Q: What does r²SCAN give for Li$_4$SnIrO$_6$ in C2?
A: The number of electrons in occupied 5s states per Sn atom is 0.7, the Sn 5s-band center vs. VBM (occupied states) is -7.48 eV, the number of electrons in occupied 5p states per Sn atom is 0.9, the Sn 5p-band center vs. VBM (occupied states) is -5.61 eV, the number of electrons in occupied 5d states per Ir atom is 6.7 and the Ir 5d-band center vs. VBM (occupied states) is -3.39 eV.

Task: estimate the r2SCAN+rVV10 result for C14H17N5O in P-1.
Answer: number of electrons in occupied 2p states per N atom 3.1 and N 2p-band center vs. VBM (occupied states) -4.08 eV

Q: What does r2SCAN+rVV10 give for K2HgBrCl3 in R-3m?
A: The number of electrons in occupied 3p states per K atom is 6.0, the K 3p-band center vs. VBM (occupied states) is -11.37 eV, the number of electrons in occupied 5d states per Hg atom is 10, the Hg 5d-band center vs. VBM (occupied states) is -4.96 eV, the number of electrons in occupied 4p states per Br atom is 5.7 and the Br 4p-band center vs. VBM (occupied states) is -0.55 eV.

Task: estimate the r²SCAN result for Ca3U2PuN6 in C2/m.
Answer: number of electrons in occupied 5f states per Pu atom 5.1, occupied Pu 5f band center relative to the Fermi level -1.26 eV, number of electrons in occupied 2p states per N atom 4.1 and occupied N 2p band center relative to the Fermi level -3.43 eV

Q: What does r2SCAN+rVV10 give for LaYSb in I4/mmm?
A: The number of electrons in occupied 5s states per Sb atom is 1.5, the occupied Sb 5s band center relative to the Fermi level is -9.65 eV, the number of electrons in occupied 5p states per Sb atom is 3.7 and the occupied Sb 5p band center relative to the Fermi level is -2.91 eV.

Task: estimate the r²SCAN result for CoSi$_2$ in Cmce.
Answer: number of electrons in occupied 3d states per Co atom 8.1, occupied Co 3d band center relative to the Fermi level -2.30 eV, number of electrons in occupied 3p states per Si atom 2.8 and occupied Si 3p band center relative to the Fermi level -4.64 eV

Task: estimate the r2SCAN+U result for LaMn2O6Sr in I-42m.
Answer: number of electrons in occupied 5d states per La atom 1.1, occupied La 5d band center relative to the Fermi level -3.86 eV, number of electrons in occupied 4f states per La atom 0.2, occupied La 4f band center relative to the Fermi level -2.92 eV, number of electrons in occupied 3d states per Mn atom 4.8 and occupied Mn 3d band center relative to the Fermi level -4.48 eV

Q: What does r2SCAN+rVV10 give for RbAgPaSe$_3$ in Cmcm?
A: The number of electrons in occupied 4p states per Rb atom is 6.0, the Rb 4p-band center vs. VBM (occupied states) is -11.74 eV, the number of electrons in occupied 4d states per Ag atom is 9.7, the Ag 4d-band center vs. VBM (occupied states) is -4.88 eV, the number of electrons in occupied 6d states per Pa atom is 2.5 and the number of electrons in occupied 5f states per Pa atom is 1.9.

Q: What does r²SCAN give for Ba$_2$Ti$_6$O$_{11}$N$_2$ in Cm?
A: The number of electrons in occupied 5p states per Ba atom is 5.9, the Ba 5p-band center vs. VBM (occupied states) is -11.01 eV, the number of electrons in occupied 3d states per Ti atom is 2.0, the Ti 3d-band center vs. VBM (occupied states) is -3.31 eV, the number of electrons in occupied 2p states per O atom is 5.0 and the O 2p-band center vs. VBM (occupied states) is -2.97 eV.

Task: estimate the r2SCAN+rVV10 result for K2ThBr6 in P21/c.
Answer: number of electrons in occupied 3p states per K atom 6.0, K 3p-band center vs. VBM (occupied states) -11.65 eV, number of electrons in occupied 6d states per Th atom 2.2, number of electrons in occupied 5f states per Th atom 0.6, Th 5f-band center vs. VBM (occupied states) -0.56 eV and number of electrons in occupied 4p states per Br atom 5.4

Task: estimate the r2SCAN+rVV10 result for C$_{11}$H$_{17}$Br$_2$InN$_4$OS in P-1.
Answer: number of electrons in occupied 3p states per S atom 4.3, S 3p-band center vs. VBM (occupied states) -2.12 eV, number of electrons in occupied 4p states per Br atom 5.5 and Br 4p-band center vs. VBM (occupied states) -1.84 eV

Task: estimate the r²SCAN result for LaMg$_2$Au$_2$Sn$_2$ in R-3m.
Answer: number of electrons in occupied 5s states per Sn atom 1.5, occupied Sn 5s band center relative to the Fermi level -7.66 eV, number of electrons in occupied 5p states per Sn atom 3.4 and occupied Sn 5p band center relative to the Fermi level -2.69 eV

Task: estimate the r2SCAN+rVV10 result for ordered CaTe$_{0.8}$S$_{0.2}$ in Immm.
Answer: number of electrons in occupied 5s states per Te atom 1.8, Te 5s-band center vs. VBM (occupied states) -10.21 eV, number of electrons in occupied 5p states per Te atom 5.4, Te 5p-band center vs. VBM (occupied states) -1.75 eV, number of electrons in occupied 3p states per S atom 5.4 and S 3p-band center vs. VBM (occupied states) -2.27 eV

Task: estimate the r2SCAN+rVV10 result for Ta$_4$MoSe$_{10}$ in R3m.
Answer: number of electrons in occupied 5d states per Ta atom 3.9, number of electrons in occupied 4d states per Mo atom 5.2, occupied Mo 4d band center relative to the Fermi level -2.86 eV, number of electrons in occupied 4p states per Se atom 4.3 and occupied Se 4p band center relative to the Fermi level -3.21 eV

Task: estimate the r²SCAN result for Ho$_3$Os$_4$Ge$_{13}$ in Pm-3n.
Answer: number of electrons in occupied 4p states per Ge atom 2.6 and occupied Ge 4p band center relative to the Fermi level -3.54 eV

Q: What does r²SCAN give for Cd5(BO3)3Cl in Cm?
A: The number of electrons in occupied 3p states per Cl atom is 5.6 and the Cl 3p-band center vs. VBM (occupied states) is -3.08 eV.

Task: estimate the r²SCAN result for Nb2Cr3Al in R-3m.
Answer: number of electrons in occupied 4d states per Nb atom 4.2, occupied Nb 4d band center relative to the Fermi level -1.98 eV, number of electrons in occupied 3d states per Cr atom 5.2, occupied Cr 3d band center relative to the Fermi level -1.80 eV, number of electrons in occupied 3p states per Al atom 2.3 and occupied Al 3p band center relative to the Fermi level -3.02 eV

Task: estimate the r²SCAN result for Ag7BiF12 in R-3.
Answer: number of electrons in occupied 4d states per Ag atom 9.7, occupied Ag 4d band center relative to the Fermi level -1.81 eV, number of electrons in occupied 6s states per Bi atom 1.8, occupied Bi 6s band center relative to the Fermi level -8.46 eV, number of electrons in occupied 6p states per Bi atom 1.0 and occupied Bi 6p band center relative to the Fermi level -5.24 eV

Q: What does r²SCAN give for La$_2$Ir$_4$GaSi$_3$ in P-4m2?
A: The number of electrons in occupied 4s states per Ga atom is 1.1, the occupied Ga 4s band center relative to the Fermi level is -7.12 eV, the number of electrons in occupied 4p states per Ga atom is 2.1, the occupied Ga 4p band center relative to the Fermi level is -4.03 eV, the number of electrons in occupied 3p states per Si atom is 2.7 and the occupied Si 3p band center relative to the Fermi level is -4.09 eV.

Q: What does r2SCAN+rVV10 give for La$_5$NSe$_4$ in I4/mmm?
A: The number of electrons in occupied 4p states per Se atom is 4.4 and the occupied Se 4p band center relative to the Fermi level is -4.26 eV.

Task: estimate the r²SCAN result for LaRhGe$_3$ in I4mm.
Answer: number of electrons in occupied 5d states per La atom 2.1, occupied La 5d band center relative to the Fermi level -3.11 eV, number of electrons in occupied 4f states per La atom 0.2, occupied La 4f band center relative to the Fermi level -1.77 eV, number of electrons in occupied 4d states per Rh atom 8.4 and occupied Rh 4d band center relative to the Fermi level -3.13 eV

Q: What does r2SCAN+rVV10 give for Cs$_4$LaAc$_3$S$_8$ in R-3m?
A: The number of electrons in occupied 5f states per Ac atom is 0.5, the Ac 5f-band center vs. VBM (occupied states) is -1.81 eV, the number of electrons in occupied 3p states per S atom is 4.9 and the S 3p-band center vs. VBM (occupied states) is -0.79 eV.

Task: estimate the r2SCAN+rVV10 result for Ba$_2$Sr$_4$Bi$_3$O$_2$ in I4/mmm.
Answer: number of electrons in occupied 5p states per Ba atom 5.9, occupied Ba 5p band center relative to the Fermi level -12.71 eV, number of electrons in occupied 6s states per Bi atom 1.8, occupied Bi 6s band center relative to the Fermi level -9.40 eV, number of electrons in occupied 6p states per Bi atom 4.7 and occupied Bi 6p band center relative to the Fermi level -0.73 eV

Task: estimate the r²SCAN result for MgS in R3m.
Answer: number of electrons in occupied 3p states per S atom 5.5 and S 3p-band center vs. VBM (occupied states) -1.29 eV

Q: What does r2SCAN+rVV10 give for C$_8$H$_4$F$_4$N$_2$O$_4$ in C2/c?
A: The number of electrons in occupied 2p states per C atom is 2.5, the C 2p-band center vs. VBM (occupied states) is -5.73 eV, the number of electrons in occupied 1s states per H atom is 0.6, the H 1s-band center vs. VBM (occupied states) is -6.00 eV, the number of electrons in occupied 2p states per O atom is 4.4 and the O 2p-band center vs. VBM (occupied states) is -3.76 eV.

Task: estimate the r2SCAN+rVV10 result for C$_{10}$H$_{24}$N$_2$NiO$_6$ in C2.
Answer: number of electrons in occupied 2p states per N atom 4.0, N 2p-band center vs. VBM (occupied states) -5.97 eV, number of electrons in occupied 1s states per H atom 0.6, H 1s-band center vs. VBM (occupied states) -5.92 eV, number of electrons in occupied 3d states per Ni atom 8.3 and Ni 3d-band center vs. VBM (occupied states) -1.41 eV

Q: What does r2SCAN+rVV10 give for AcPS in Pnma?
A: The number of electrons in occupied 6d states per Ac atom is 1.9, the number of electrons in occupied 5f states per Ac atom is 0.5, the Ac 5f-band center vs. VBM (occupied states) is -3.01 eV, the number of electrons in occupied 3p states per P atom is 3.5, the number of electrons in occupied 3p states per S atom is 4.6 and the S 3p-band center vs. VBM (occupied states) is -2.76 eV.

Q: What does r²SCAN give for Rh$_5$AuGa$_4$ in P4/mmm?
A: The number of electrons in occupied 4d states per Rh atom is 8.4, the occupied Rh 4d band center relative to the Fermi level is -2.73 eV, the number of electrons in occupied 5d states per Au atom is 9.7, the occupied Au 5d band center relative to the Fermi level is -4.00 eV, the number of electrons in occupied 4s states per Ga atom is 1.0 and the occupied Ga 4s band center relative to the Fermi level is -7.95 eV.

Q: What does r²SCAN give for Zr2TiRh4As4 in Pm?
A: The number of electrons in occupied 4d states per Zr atom is 3.0, the occupied Zr 4d band center relative to the Fermi level is -2.82 eV, the number of electrons in occupied 3d states per Ti atom is 2.9, the occupied Ti 3d band center relative to the Fermi level is -1.98 eV, the number of electrons in occupied 4d states per Rh atom is 8.3 and the occupied Rh 4d band center relative to the Fermi level is -3.01 eV.

Task: estimate the r²SCAN result for Pd$_8$Pt$_2$Cu in C2/m.
Answer: number of electrons in occupied 4d states per Pd atom 9.3, occupied Pd 4d band center relative to the Fermi level -2.64 eV, number of electrons in occupied 5d states per Pt atom 8.9, occupied Pt 5d band center relative to the Fermi level -3.07 eV, number of electrons in occupied 3d states per Cu atom 9.8 and occupied Cu 3d band center relative to the Fermi level -1.89 eV

Task: estimate the r²SCAN result for TaRu$_3$Si$_2$ in P4/mmm.
Answer: number of electrons in occupied 5d states per Ta atom 3.8, occupied Ta 5d band center relative to the Fermi level -2.70 eV, number of electrons in occupied 4d states per Ru atom 7.5, occupied Ru 4d band center relative to the Fermi level -3.03 eV, number of electrons in occupied 3p states per Si atom 2.6 and occupied Si 3p band center relative to the Fermi level -5.02 eV

Q: What does r2SCAN+U give for garnet-type Co$_3$Al$_2$Si$_3$O$_{12}$?
A: The number of electrons in occupied 2p states per O atom is 5.2 and the O 2p-band center vs. VBM (occupied states) is -3.73 eV.